DFT results

We ran r²SCAN+U on RbPuBrCl₃ in C2/m, #12 and found that its E above hull is 34 meV atom⁻¹ and its theoretical density is 4.47 g/cc. We ran r2SCAN on Sr2LuRuO6 in P21/c and found that its frequency of the highest phonon mode is 765 cm⁻¹, its average phonon frequency is 305 cm⁻¹, its Θ_D from the first moment of the phonon DOS is 585 K, its largest phonon band gap is 103 cm⁻¹, its E_ZPE is 56.7 meV atom⁻¹ and its constant-volume specific heat (Cv, 298 K) is 0.370 J/(g K).